Calculated properties

| compound | space group | method | remark | magnetic moment per formula unit [μB] |
|---|---|---|---|---|
| Li2HgCr2O8 | C2/m | DFT-r2SCAN | - | 0.00 |
| CoFeO(PO4) | Pnma | r²SCAN+U | - | 0.00 |
| Mg8CoAl15O32 | R-3m | DFT-r2SCAN | - | 0.00 |
| Pb2LaSbO6 | R3 | DFT-HSE06 | - | 0.00 |
| KCo4(PO4)3 | Pnnm | r²SCAN+U | the magnetic order is undecided | 6.0 |
| In2VCS | P-6m2 | HSEsol | another spin order may be lower | 1.04 |
| Na2LiCrF6 | Fm-3m | r²SCAN+U | - | 0.00 |
| GdKS2 | R-3m | PBEsol+U+SOC | other calculations of this phase find no net moment | 6.96 |
| Mn4PdFe | Amm2 | BLYP | doubtful; another spin order may be lower | 1.44 |
| K3SbSe3S | Cc | r²SCAN+rVV10 | - | 0.00 |
| BaCrOsO6 | P312 | DFT-r2SCAN | - | 0.00 |
| Sc7N | P-3m1 | DFT-r2SCAN | the magnetic order is undecided | 3.99 |
| Sr[B(OH)4]2 | P4/nnc | r²SCAN+rVV10 | - | 0.00 |
| C3H4Se2 | P-1 | r²SCAN+rVV10 | - | 0.00 |
| SrB2VO6 | R-3 | DFT-r2SCAN | another spin order may be lower | 1.0 |
| CuTa3O8 | P21/c | HSEsol | - | 0.00 |
| Bi4O4I3Cl | Amm2 | r²SCAN+rVV10 | - | 0.00 |
| Pt2NiAl | P4/mmm | DFT-r2SCAN | - | 0.85 |
| KMg4BiAs2 | P4/mmm | DFT-r2SCAN | - | 0.00 |
| FePtO4 | Imm2 | AM05 | - | 0.00 |
| 12R-Ba4ZrRu3O12 | - | DFT-r2SCAN | other calculations of this phase find no net moment | 4.0 |
| Li4Y3PaTe8 | R-3m | r²SCAN+rVV10 | - | 0.00 |
| EuSn | Cmcm | DFT-r2SCAN | - | 7.2 |
| SbOBr | Pbcm | r²SCAN+rVV10 | - | 0.00 |